First-principles data

tetragonal AuBiIn2Se2 (space group I-4m2)
functional: PET-MAD-S 1.6 (machine-learned potential)
unit-cell volume (Z = 2): 369.7 Å³

cubic CoPt7 (space group Fm-3m)
functional: HSE06 hybrid DFT
remark: doubtful
unit-cell volume: 477.6 Å³
number of formula units Z: 4

cubic Ca6Mg2N (space group Fm-3m)
functional: DFT (PBEsol)
unit-cell volume (Z = 4): 1062 Å³

rhombohedral YOF (space group R-3m)
functional: r2SCAN meta-GGA
unit-cell volume (hexagonal axes, 18 atoms): 236.0 Å³
volume per atom: 13.11 Å³